r²SCAN gives Ta2Sr4O9 (P-3c1) an electron mass (in the ab plane) of 0.69 m_e and an electron mass (along c) of 0.61 m_e.
r²SCAN+rVV10 gives AuCuI2 (Pm) an electron mass (at 11° from [101]) of 0.59 m_e and an electron mass (across that direction) of 0.20 m_e.
r²SCAN predicts that AmCm(PO4)2 (I-4m2) has an electron mass (along c) of 39 m_e.
r²SCAN+rVV10 predicts that Ge2S5 (P-1) has an electron mass (at 19° from [101]) of 0.46 m_e, an electron mass (at 3° from [10−1]) of 1.1 m_e and an electron mass (at 10° from b) of 1.8 m_e.
r²SCAN gives Mg4VN4 (P-1) an electron mass (at 9° from [1−10]) of 1.6 m_e, an electron mass (at 24° from [110]) of 5.2 m_e and an electron mass (at 8° from c) of 12 m_e.
r²SCAN+rVV10 gives orthorhombic ReF6 an electron mass (along a) of 11 m_e, an electron mass (along b) of 13 m_e and an electron mass (along c) of 16 m_e.
r²SCAN gives Na2ClF (P4/nmm) an electron mass (in the ab plane) of 0.46 m_e and an electron mass (along c) of 0.50 m_e.
r²SCAN+rVV10 predicts that CaHBr (P4/nmm) has an electron mass (in the ab plane) of 0.55 m_e and an electron mass (along c) of 2.7 m_e.
r²SCAN+rVV10 gives Ca2Al(OH)6Br·2H2O (P-1) an electron mass (at 2° from a) of 0.42 m_e, an electron mass (at 10° from the normal to the ac plane) of 0.50 m_e and an electron mass (at 2° from the normal to the ab plane) of 0.64 m_e.
r²SCAN+rVV10 gives β-TeI an electron mass (along b) of 0.17 m_e, an electron mass (along a) of 0.40 m_e and an electron mass (normal to the ab plane) of 5.9 m_e.
r²SCAN+U+rVV10 gives Fe2AgI2Br6 (P-1) an electron mass (along [10−1]) of 0.12 m_e.
r²SCAN+rVV10 predicts that C21H34O4SSi (P1) has an electron mass (at 8° from [1−10]) of 3.6 m_e and an electron mass (at 4° from [110]) of 15 m_e.
r²SCAN predicts that CeLi2NaSb2 (P-3m1) has an electron mass (in the ab plane) of 0.74 m_e and an electron mass (along c) of 1.2 m_e.
r²SCAN+U gives Pa2MnCoO8 (I-4) an electron mass (in the ab plane) of 5.4 m_e and an electron mass (along c) of 39 m_e.
r²SCAN+U gives InCrB2O6 (R-3) an electron mass (in the ab plane) of 5.2 m_e and an electron mass (along c) of 4.6 m_e.
r²SCAN predicts that PuBa2TlO6 (C2/m) has an electron mass (along b) of 1.8 m_e, an electron mass (at 3° from a) of 4.1 m_e and an electron mass (at 3° from the normal to the ab plane) of 9.2 m_e.
r²SCAN+rVV10 gives C14H15ClO2 (P21) an electron mass (along a) of 7.3 m_e and an electron mass (along b) of 13 m_e.
r²SCAN gives K3GdB2O6 (Pnnm) an electron mass (along a) of 0.43 m_e, an electron mass (along b) of 0.68 m_e and an electron mass (along c) of 0.68 m_e.
r²SCAN gives Bi14O24Se (P1) an electron mass (at 13° from the normal to the bc plane) of 1.4 m_e, an electron mass (at 11° from b) of 1.4 m_e and an electron mass (at 17° from the normal to the ab plane) of 1.7 m_e.
r²SCAN+rVV10 predicts that C4H16B10 (C2/c) has an electron mass (at 6° from c) of 1.3 m_e, an electron mass (along b) of 1.3 m_e and an electron mass (at 6° from the normal to the bc plane) of 1.7 m_e.
r²SCAN gives VBiCaO5 (P-1) an electron mass (at 11° from c) of 1.4 m_e, an electron mass (at 19° from [1−10]) of 7.0 m_e and an electron mass (at 20° from [11−1]) of 21 m_e.
r²SCAN+U+rVV10 predicts that MnCs2Br5 (P4/mmm) has an electron mass (in the ab plane) of 5.1 m_e.
r²SCAN predicts that AcCs3Sb2O8 (P-3m1) has an electron mass (in the ab plane) of 0.50 m_e and an electron mass (along c) of 0.46 m_e.
r²SCAN+rVV10 gives C2H8AgClN2O4 (P21/c) an electron mass (along c) of 0.80 m_e, an electron mass (along b) of 2.0 m_e and an electron mass (normal to the bc plane) of 5.8 m_e.